With r²SCAN, we obtain for Hf$_2$Pt$_3$Rh$_3$Zr$_4$ (space group No. 59) (superlattice with 2/2 periodicity) a volumetric mass density of 12.13 g cm⁻³, a mean distance to the closest neighbouring atom of 2.731 angstrom, a cell parameter a of 3.447 angstrom, a cell parameter along the b axis of 15.02 angstrom, a cell parameter along the c axis of 8.542 angstrom and a mean Rh–neighbor distance (11 nearest neighbors) of 2.929 angstrom.